Within r2SCAN, monoclinic O4SnZr (P2/c) is found to have a calculated Kane parameter E_p for the transition across the lowest direct bandgap of 0.59 eV. Ag2Al2TeSe3 (C2) was studied in r2SCAN, where its calculated Kane parameter E_p for the transition across the lowest direct bandgap equals 2.71 eV.